- C15H17FN2O2 [P-1]: r²SCAN+rVV10 energy above the ground-state hull 220 meV/atom, atomisation energy per atom 4.84 eV/atom, ρ 1.41 g/cm^3
- Sr3ScP3 [P2_1/c], Sc on the Sr site (Sc_Sr), crystallographic site 4e, x/a = 0.31, y/b = 0.74, z/c = 0.79: r²SCAN+rVV10 with HSE06 band edges (remark: further charges may be stable) zero-phonon line for hole capture in charge state 0 1.84 eV, relaxation energy E_rel (hole capture, initial charge 0) 0.23 eV, ⟨ħω⟩ (h⁺ capture, initial q = 0) 33 meV, lower limit on the Huang–Rhys factor for hole capture by a center of charge 0 7.0, classical barrier ΔEb for non-radiative hole capture in the 0 charge state 2.81 eV, peak emission energy Eem for hole capture at charge 0 (if radiative) 1.61 eV
- TiTa2V2C4As (0001) surface [P6_3/mmc]: DFT (PBEsol) surface energy γ 1.71 J m⁻²
- Sm5Ga3 [P4/ncc]: DFT (r2SCAN) CIE L* 76, CIE 1976 a* coordinate 7, CIE b* 9, metric chroma C*ab 11
- Ti3Ta3Mn6Ge2Si4 [P-62m]: DFT (r2SCAN) (remark: the magnetic order is undecided) maximum local moment m_max 3.06 Bohr magnetons, magnetization 0.00 T, absolute DOS spin polarization at EF 0.00 %, FM stabilisation energy against the most favourable competing order -3 meV per magnetic atom
- YCuSTe [P21/c], (010) surface, 11.0 Å film: vdW-DF surface electron affinity (EA) 4.52 eV
- ε-tellurium tetraiodide, +1.5% [001] uniaxial strain: r²SCAN+D3(BJ) energy relative to the unstrained structure 0.418 meV/atom, uniaxial stress (tension positive) 0.217 GPa
- AlGaN2(0001)/ReO3 interface: DFT (r2SCAN) interfacial energy γ -2.45 J m⁻²